DFT results

Compound	Space group	Theory	Result
monoclinic K2Ge3Cl8	C2/m, no. 12	r2SCAN+rVV10	⟨V_Bader⟩(K) 21.3 Å^3; ⟨V_Bader⟩(Ge) 16.6 Å^3; ⟨V_Bader⟩(Cl) 32.8 Å^3
Sm2UN4	Pbam	r²SCAN	⟨V_Bader⟩(Sm) 16.1 Å^3; ⟨V_Bader⟩(U) 15.1 Å^3; ⟨V_Bader⟩(N) 14.3 Å^3
C12H15Cl2NO4	P-1	r2SCAN+rVV10	⟨V_Bader⟩(C) 8.4 Å^3; ⟨V_Bader⟩(H) 5.6 Å^3; ⟨V_Bader⟩(O) 15.6 Å^3; ⟨V_Bader⟩(N) 10.6 Å^3; ⟨V_Bader⟩(Cl) 29.1 Å^3
monoclinic Mg(H2SO4)2(HSO4)2	P21/c, no. 14	r2SCAN+rVV10	⟨V_Bader⟩(Mg) 4.6 Å^3; ⟨V_Bader⟩(H) 1.3 Å^3; ⟨V_Bader⟩(S) 3.5 Å^3; ⟨V_Bader⟩(O) 16.2 Å^3
Ba5P2OS	Cmc21	r2SCAN+rVV10	⟨V_Bader⟩(Ba) 28.6 Å^3; ⟨V_Bader⟩(P) 42.6 Å^3; ⟨V_Bader⟩(O) 18.6 Å^3; ⟨V_Bader⟩(S) 34.1 Å^3
tetragonal Sr2IrAuC	P4/mmm, no. 123	r²SCAN	⟨V_Bader⟩(Sr) 18.7 Å^3; ⟨V_Bader⟩(Ir) 28.8 Å^3; ⟨V_Bader⟩(Au) 35.6 Å^3; ⟨V_Bader⟩(C) 13.8 Å^3
LaMg2Ni3	P6/mmm	r²SCAN	⟨V_Bader⟩(La) 23.2 Å^3; ⟨V_Bader⟩(Mg) 7.5 Å^3; ⟨V_Bader⟩(Ni) 23.1 Å^3
rhombohedral NiPd2AuAl4	R-3m, no. 166	r²SCAN	⟨V_Bader⟩(Ni) 17.1 Å^3; ⟨V_Bader⟩(Pd) 22.0 Å^3; ⟨V_Bader⟩(Au) 24.9 Å^3; ⟨V_Bader⟩(Al) 6.7 Å^3
cubic HfMn4In	F-43m, no. 216	r²SCAN	⟨V_Bader⟩(Hf) 16.0 Å^3; ⟨V_Bader⟩(Mn) 15.0 Å^3; ⟨V_Bader⟩(In) 20.6 Å^3
BaAu2Ga	Pmmn	r²SCAN	⟨V_Bader⟩(Ba) 28.1 Å^3; ⟨V_Bader⟩(Au) 27.3 Å^3; ⟨V_Bader⟩(Ga) 20.1 Å^3
monoclinic RbNaYF5	C2/c, no. 15	r²SCAN	⟨V_Bader⟩(Rb) 28.0 Å^3; ⟨V_Bader⟩(Na) 9.2 Å^3; ⟨V_Bader⟩(Y) 12.4 Å^3; ⟨V_Bader⟩(F) 19.5 Å^3
rhombohedral Ti3Fe8Sn	R3m, no. 160	r²SCAN	⟨V_Bader⟩(Ti) 10.9 Å^3; ⟨V_Bader⟩(Fe) 13.9 Å^3; ⟨V_Bader⟩(Sn) 19.6 Å^3